DFT results

Zirconium-vacancy-assisted migration of zirconium-site niobium in monoclinic zirconia (space group P2_1/c, #14) (charge state -3) was studied in r2SCAN meta-GGA, where its migration energy along [0 0 1] equals 3.13 eV, its peak energy of the highest guest-atom jump equals 3.13 eV, its upper-bound migration energy Em parallel to the (1 0 0) plane equals 3.25 eV and its upper-bound migration barrier for 3D percolation equals 4.07 eV.
Mg2 Pb2 Se2 Sn1 Te3 (space group Imm2, #44) was studied in r2SCAN meta-GGA, where its computed electronic band gap equals 0.90 eV.
Ga1 Ge1 Ni1 (space group F-43m, #216) was studied in r2SCAN meta-GGA, where its B0 equals 120 GPa.
Pd2 Sc3 Zn4 (space group C2/m, #12) was studied in r2SCAN meta-GGA, where its Sc 3d orbital occupancy per atom equals 2.1, its DOS-weighted average of E − EF over occupied Sc 3d states equals -1.80 eV, its Pd 4d orbital occupancy per atom equals 9.4, its DOS-weighted average of E − EF over occupied Pd 4d states equals -3.38 eV, its Zn 3d orbital occupancy per atom equals 9.9 and its DOS-weighted average of E − EF over occupied Zn 3d states equals -7.38 eV.
As2Se3(010)/MoSe2(0001) was studied in r²SCAN+rVV10 with HSE06 band edges, where its valence band offset of As2Se3 with respect to MoSe2 equals -0.256 eV and its conduction band offset of As2Se3 with respect to MoSe2 equals 0.308 eV.
SrAu2Ge2 (space group P4/nmm) was studied in r2SCAN meta-GGA (remark: metallic, and in good metals electrons carry most of the heat), where its ratio of bulk modulus to shear modulus equals 3.57, its P-wave velocity VP equals 3.38 km/s, its transverse wave speed cT equals 1.53 km/s, its average sound velocity equals 1.72 km/s, its Debye temperature θD equals 184 K and its minimum phonon thermal conductivity equals 0.46 W/(m K).
Ca6 O1 P3 (space group Cmc2_1, #36) was studied in HSE06 hybrid DFT, where its computed electronic band gap equals 0.00 eV.
Within r2SCAN meta-GGA, Ir2 Rh3 Zn1 (space group P4/mmm, #123) is found to have an unscreened Drude ħω_p of 6.67 eV, a smallest principal Drude plasma energy ħω_p of 5.44 eV, a negative of the ratio of the real to the imaginary part of the permittivity at 633 nm of 0.53, a solar-weighted absorptance of an optically thick sample of 23 %, a luminous transmittance of a 10 nm thick film of 10 % and a hyperbolic spectral bandwidth Δ(ħω) of 0.00 eV.
C8H12Cl6N6O2Sn (space group P-1, #2) was studied in r²SCAN+rVV10, where its Cl 3p orbital occupancy per atom equals 5.5 and its normalized first moment of the occupied Cl 3p projected density of states about the VBM equals -1.59 eV.
Within r²SCAN-L, Cd2 Mn1 N4 P1 (space group Amm2, #38) (lattice parameters set to Zn2MnPN4 values) is found to have a magnetic moment per atom of 0.00 Bohr magnetons per atom.
Ac2 Ga1 Pt3 Si4 (space group P-4m2, #115) was studied in r2SCAN meta-GGA, where its computed Eg (with SOC) equals 0.00 eV.
Within r2SCAN meta-GGA, cubic strontium hafnate is found to have a volume of 14.0 Å^3/atom.
Electrons in C4H14F5InN2 (space group Ibam) was studied in r²SCAN + SOC, where its maximum S²σ/τ at 300 K equals 6.8 ×10¹⁰ W/(m K² s), its maximum S²σ/τ at 600 K equals 16 ×10¹⁰ W/(m K² s) and its maximum S²σ/τ at 900 K equals 24 ×10¹⁰ W/(m K² s).
Ir1 Sn1 Yb1 (space group P-62m, #189) was studied in r2SCAN meta-GGA, where its L* value equals 77, its a* value equals 2, its CIE b* equals 6 and its CIELAB chroma C* equals 6.
Within r²SCAN+rVV10, La3 Sr1 Te6 Y2 (space group C2/m, #12) is found to have a computed Eg (with SOC) of 0.00 eV.
Within SCAN, CaAg2Ge2 (space group I4/mmm) (+1.5% biaxial strain in the (001) plane) is found to have an electronic DOS in a window of about ±0.2 eV centered on the Fermi energy of 0.287 states/eV per atom.
Within r²SCAN + SOC, Rb2AgRhBr6 (space group P-3m1) is found to have a band gap Eg including spin-orbit coupling (r2SCAN) of 1.20 eV.
Within rVV10, hydrogen (space group Pa-3, #205) (under an applied pressure of 2 GPa) (remark: doubtful: two programs disagree under rVV10) is found to have a lowest ω_opt(Γ) (< 0 if imaginary) of 123.7 cm-1.
Cu3Au-type Pt3Ge was studied in HSE06 hybrid DFT, where its lowest ω_opt(Γ) (< 0 if imaginary) equals 33.06 cm-1.
Within HSE06+D3, Ga1 In1 S2 Te1 (space group Cmc2_1, #36) is found to have a formation energy per atom of -0.63 eV/atom.
Cl4 Cs2 Hg2 Sn1 (space group I4/mmm, #139) was studied in r²SCAN+rVV10, where its average Bader charge of Cs equals 0.86 e, its average Bader charge of Hg equals 0.07 e, its average Bader charge of Sn equals 1.15 e and its average Bader charge of Cl equals -0.75 e.
Within HSE06 hybrid DFT, Cd1 P1 Rb1 (space group P-6m2, #187) is found to have a computed min. direct gap of 0.907 eV.
amorphous Si0.9Y0.1O1.95 was studied in r²SCAN+rVV10 (remark: a learned potential made the glass; the cells have voids; this method failed its lab check; its conductivities tend to be low), where its 100 K thermal conductivity by the Allen-Feldman (AF) method equals 0.431 W/(m K), its 150 K thermal conductivity by the Allen-Feldman (AF) method equals 0.594 W/(m K), its 200 K thermal conductivity by the Allen-Feldman (AF) method equals 0.708 W/(m K), its 250 K thermal conductivity by the Allen-Feldman (AF) method equals 0.792 W/(m K), its 400 K thermal conductivity by the Allen-Feldman (AF) method equals 0.942 W/(m K) and its 500 K thermal conductivity by the Allen-Feldman (AF) method equals 0.998 W/(m K).
Hf6RhBi2 (space group P-62m) was studied in r2SCAN meta-GGA, where its density of states at the Fermi level equals 0.51 per eV per atom.
HfSi5N8 (space group I-4) was studied in GFN1-xTB (tight binding) (remark: doubtful: the cell is unstable against strain in DFT), where its G_VRH equals 66.24 GPa, its VRH-averaged elastic modulus E equals 177.9 GPa, its C11 equals 252.6 GPa, its C12 equals 170.4 GPa, its C13 equals 152.8 GPa and its C33 equals 246.5 GPa.
Ra2Ag5CmS6 (space group C2/m, #12) was studied in r2SCAN meta-GGA, where its energy separation to the next valence band of the same spin equals 0.25 eV.
Ag3 Ga2 Sn2 (space group P-1, #2) was studied in r2SCAN meta-GGA, where its Im ε_inter at ħω = 0.5 eV equals 86, its Im ε_inter at ħω = 0.75 eV equals 63, its Im ε_inter at ħω = 1 eV equals 59, its Im ε_inter at ħω = 1.25 eV equals 50, its Im ε_inter at ħω = 1.5 eV equals 37 and its Im ε_inter at ħω = 2 eV equals 17.
Within DFT (PBEsol), a neutral O vacancy in orthorhombic CaHfO3 (space group Pnma) is found to have a change in net magnetic moment per vacancy of 0.00 μB.
Within r²SCAN+rVV10, Sb3 Sn1 Te6 (space group Cm, #8) is found to have an average Bader volume per Sn atom of 23.9 Å3, an average Bader volume per Sb atom of 25.5 Å3 and an average Bader volume per Te atom of 37.4 Å3.
Within r²SCAN and r²SCAN+rVV10, In1 Sb1 Te3 (space group R3m, #160) is found to have a highest polar longitudinal optical phonon frequency of 170 cm-1.
K_In in zinc blende indium phosphide was studied in DD-RSH-CAM (remark: further charges may be stable), where its ZPL energy for hole capture by the -1 charge state equals 0.96 eV, its Franck–Condon relaxation energy on hole trapping by the -1 charge state equals 0.87 eV, its mean energy of the phonons coupled to hole capture by a centre of charge -1 equals 10 meV, its Huang–Rhys factor S (lower bound, hole capture, q = -1) equals 87.7 and its classical nonradiative hole-trapping barrier (defect charge -1 before capture) equals 0.00 eV.
Within r2SCAN meta-GGA, Ba2ZrO4 (space group Pbam) is found to have a mh* (∥ a) of 2.0 m0, a mh* along b of 2.2 m0 and a hole effective mass along c of 2.5 m0.